formula & space group & functional & result \\
\hline
Rb2NiF6 (rubidium hexafluoronickelate(IV)) & Fm-3m & GGA-PBEsol & unit cell volume 591.8 Å³; number of formula units Z 4; volume per atom 16.44 Å³ \\
RuNiGe2 & P4/mmm & r²SCAN & unit cell volume 52.61 Å³; number of atoms in the cell 4 \\
C9H13N5S2 & P-1 & r2SCAN+rVV10 & unit cell volume (58 atoms) 546.4 Å³ \\
FeCu4S4 & I-42m & GGA-PBEsol & unit cell volume 292.2 Å³; number of formula units Z 2 \\
Al8N3Zr12 & R32 & r²SCAN & unit cell volume (hexagonal axes, Z = 3) 1213 Å³ \\
Fe5Co2Ni & R3m & PET-OMat-S (machine-learned potential) & unit cell volume (hexagonal axes, Z = 3) 274.2 Å³; volume per atom 11.42 Å³ \\
Ti2MoCu & Fm-3m & DFT-LDA & unit cell volume 225.7 Å³; number of atoms in the cell 16; volume per atom 14.11 Å³ \\
ZrNb2Mo & Cmmm & HSE & unit cell volume (8 atoms) 147.2 Å³ \\
Ga6LaY & P4/mmm & r²SCAN & unit cell volume (8 atoms) 164.7 Å³; volume per atom 20.59 Å³ \\
CaMg5B4 & P-6m2 & r²SCAN & unit cell volume 154.5 Å³; number of atoms in the cell 10 \\
Br6K2Th & P-31m & rVV10 & unit cell volume (Z = 1) 349.8 Å³; volume per atom 38.87 Å³ \\
LuSc2S4 & C2/m & PET-OMat-S (machine-learned potential) & unit cell volume 295.3 Å³; number of formula units Z 2; volume per atom 21.09 Å³ \\